HfTiFe2H2 [Amm2, no. 38] by DFT-PBE → unit cell volume 124.7 Å³, number of formula units Z 2
TiV2Si2C5 [P3m1, no. 156] by DFT (r2SCAN) → volume of the conventional unit cell (10 atoms) 112.8 Å³
Au2ZnSiTe4 [I-42m, no. 121] by DFT-PBEsol → conventional cell volume (Z = 2) 460.5 Å³
rock-salt LuS by PET-OMat-S (machine-learned potential) → unit cell volume (Z = 4) 155.5 Å³, volume per atom 19.44 Å³
ZrWSiN [R3m, no. 160] by DFT (LDA) → cell volume (hexagonal axes) 164.7 Å³, number of formula units Z 3, volume per atom 13.72 Å³
Li3FeO4 [P2/c, no. 13] by r2SCANh → volume of the unit cell (Z = 2) 128.6 Å³, volume per atom 8.040 Å³
LiSr6Mg23 [Fm-3m, no. 225] by DFT (r2SCAN) → conventional cell volume (120 atoms) 3379 Å³
ordered Zr2Te0.5Se0.5 [C2/m, no. 12] by hybrid DFT (HSE06) → unit-cell volume (24 atoms) 549.8 Å³, volume per atom 22.91 Å³
GeSiTe3 [P-31m, no. 162] by r2SCAN+rVV10 → unit cell volume (10 atoms) 290.0 Å³
HfTi3Bi2P2 [P3m1] by DFT (r2SCAN) → unit cell volume 155.3 Å³, number of formula units Z 1
Cd3HgS4 [Pm-3m] by MS-PBEl → unit cell volume (8 atoms) 166.9 Å³
GaAlAsP [R3m] by DFT (r2SCAN) → unit cell volume (hexagonal axes) 259.1 Å³, number of formula units Z 3